Simulation summary

| compound | symmetry | method | energy above hull [meV/atom] | cohesive energy [eV/atom] | density [g/cm³] |
|---|---|---|---|---|---|
| K2BaCd2O4 | C2/m | r2SCAN | 16 | 3.53 | 4.68 |
| Gd2TiO5 | P21/c | r2SCAN | 48 | 6.98 | 6.39 |